DFT results

## Ga1 Ir1 Pt1 Sc1 (space group Pmmm)
r²SCAN results
average interband dielectric loss factor ε″ over the 800–2500 nm band: 20

## B1 La1 S3 (space group Pna2₁), at a temperature of 600 K
r²SCAN results
median heat-carrier MFP: 14 nm
median group velocity of heat-carrying phonons: 2.5 km s⁻¹
median lifetime of heat-carrying phonons: 4.4 ps